{"formula": "TaNbCo₆", "sg": "Pmm2, no. 25", "xc": "r2SCAN", "longitudinal speed of sound in a polycrystal [km/s]": 5.495, "transverse speed of sound in a polycrystal [km/s]": 2.839, "elastic Debye temperature [K]": 410.4}
{"formula": "IrRh₇", "sg": "Fm-3m, no. 225", "xc": "PET-MAD-S 1.6 (machine-learned potential)", "longitudinal speed of sound in a polycrystal [km/s]": 5.794, "transverse speed of sound in a polycrystal [km/s]": 3.376, "elastic Debye temperature [K]": 464.7}
{"formula": "YLu₃Zn₂In₂", "sg": "I4mm, no. 107", "xc": "PBEsol", "longitudinal speed of sound in a polycrystal [km/s]": 3.656, "transverse speed of sound in a polycrystal [km/s]": 2.037, "elastic Debye temperature [K]": 239.7}
{"formula": "Ca₁₀MgCd", "sg": "I4/mmm, no. 139", "xc": "PBEsol", "longitudinal speed of sound in a polycrystal [km/s]": 4.188, "transverse speed of sound in a polycrystal [km/s]": 2.358, "elastic Debye temperature [K]": 235.3}
{"formula": "MnHfF₆", "sg": "R-3, no. 148", "xc": "MACE-MPA-0 (machine-learned potential)", "remark": "doubtful", "longitudinal speed of sound in a polycrystal [km/s]": 5.424, "transverse speed of sound in a polycrystal [km/s]": 2.450, "elastic Debye temperature [K]": 314.6}